First-principles data

1. In5P3S3 in Pmm2: r2SCAN+rVV10 phonon cut-off frequency ν_max 380 cm⁻¹, highest longitudinal-optic mode frequency at the Brillouin zone centre 380 cm⁻¹, phonon band centre 200 cm⁻¹, equivalent Debye temperature for the first phonon frequency moment 383 K, largest phonon band gap 38 cm⁻¹, zero-point energy correction 37.2 meV per atom
2. Cs2NaInF6 in Fm-3m: r²SCAN phonon cut-off frequency ν_max 479 cm⁻¹, phonon band centre 196 cm⁻¹, equivalent Debye temperature for the first phonon frequency moment 376 K, largest phonon band gap 67 cm⁻¹, zero-point energy correction 36.5 meV per atom, cv at 298 K 0.438 J/g·K
3. SnP2O6F2 in P-3: r2SCAN+rVV10 phonon cut-off frequency ν_max 1249 cm⁻¹, highest longitudinal-optic mode frequency at the Brillouin zone centre 1249 cm⁻¹, phonon band centre 500 cm⁻¹, equivalent Debye temperature for the first phonon frequency moment 958 K, largest phonon band gap 274 cm⁻¹, zero-point energy correction 92.9 meV per atom
4. Ta3Al2C in P4_132: r²SCAN phonon cut-off frequency ν_max 712 cm⁻¹, phonon band centre 275 cm⁻¹, equivalent Debye temperature for the first phonon frequency moment 527 K, largest phonon band gap 183 cm⁻¹, zero-point energy correction 51.1 meV per atom, cv at 298 K 0.207 J/g·K
5. Cs2MgH4 in I4/mmm: r²SCAN phonon cut-off frequency ν_max 1151 cm⁻¹, highest longitudinal-optic mode frequency at the Brillouin zone centre 1101 cm⁻¹, phonon band centre 489 cm⁻¹, equivalent Debye temperature for the first phonon frequency moment 938 K, largest phonon band gap 245 cm⁻¹, zero-point energy correction 90.9 meV per atom
6. HgCdS2 in Pmn21: r2SCAN+rVV10 phonon cut-off frequency ν_max 298 cm⁻¹
7. Cu(BF4)F in C2/c: r²SCAN phonon cut-off frequency ν_max 1183 cm⁻¹, highest longitudinal-optic mode frequency at the Brillouin zone centre 1183 cm⁻¹, phonon band centre 406 cm⁻¹, equivalent Debye temperature for the first phonon frequency moment 779 K, largest phonon band gap 181 cm⁻¹, zero-point energy correction 75.5 meV per atom
8. ScGaAl2O6 in C2/c: r²SCAN phonon cut-off frequency ν_max 901 cm⁻¹, highest longitudinal-optic mode frequency at the Brillouin zone centre 901 cm⁻¹, phonon band centre 437 cm⁻¹, equivalent Debye temperature for the first phonon frequency moment 838 K, largest phonon band gap 0 cm⁻¹, zero-point energy correction 81.3 meV per atom
9. Ag2CdSiSe2S2 in C2: r²SCAN phonon cut-off frequency ν_max 518 cm⁻¹, highest longitudinal-optic mode frequency at the Brillouin zone centre 518 cm⁻¹, phonon band centre 176 cm⁻¹, equivalent Debye temperature for the first phonon frequency moment 337 K, largest phonon band gap 94 cm⁻¹, zero-point energy correction 32.7 meV per atom
10. CsK2Sb in Fm-3m: r2SCAN+rVV10 phonon cut-off frequency ν_max 132 cm⁻¹, highest longitudinal-optic mode frequency at the Brillouin zone centre 126 cm⁻¹, phonon band centre 79 cm⁻¹, equivalent Debye temperature for the first phonon frequency moment 152 K, largest phonon band gap 0 cm⁻¹, zero-point energy correction 14.7 meV per atom
11. Cu13Ge3WS16 in P-43n: r²SCAN phonon cut-off frequency ν_max 434 cm⁻¹, phonon band centre 208 cm⁻¹, equivalent Debye temperature for the first phonon frequency moment 399 K, largest phonon band gap 50 cm⁻¹, zero-point energy correction 38.7 meV per atom, cv at 298 K 0.427 J/g·K
12. MgSe in P6_3/m: r2SCAN+rVV10 phonon cut-off frequency ν_max 359 cm⁻¹, highest longitudinal-optic mode frequency at the Brillouin zone centre 355 cm⁻¹, phonon band centre 189 cm⁻¹, equivalent Debye temperature for the first phonon frequency moment 363 K, largest phonon band gap 20 cm⁻¹, zero-point energy correction 35.2 meV per atom
13. Ba2SrTeO6 in C2/m: r²SCAN phonon cut-off frequency ν_max 727 cm⁻¹, phonon band centre 296 cm⁻¹, equivalent Debye temperature for the first phonon frequency moment 568 K, largest phonon band gap 132 cm⁻¹, zero-point energy correction 55.1 meV per atom, cv at 298 K 0.346 J/g·K
14. EuZn2As2 in P-3m1: r²SCAN (remark: may be too low, without LO-TO splitting) phonon cut-off frequency ν_max 211 cm⁻¹
15. TiP2Se6 in R3: r2SCAN+rVV10 phonon cut-off frequency ν_max 516 cm⁻¹, phonon band centre 200 cm⁻¹, equivalent Debye temperature for the first phonon frequency moment 384 K, largest phonon band gap 86 cm⁻¹, zero-point energy correction 37.2 meV per atom, cv at 298 K 0.347 J/g·K
16. BaP in Pbca: r2SCAN+rVV10 phonon cut-off frequency ν_max 434 cm⁻¹, phonon band centre 149 cm⁻¹, equivalent Debye temperature for the first phonon frequency moment 287 K, largest phonon band gap 196 cm⁻¹, zero-point energy correction 27.8 meV per atom, cv at 298 K 0.280 J/g·K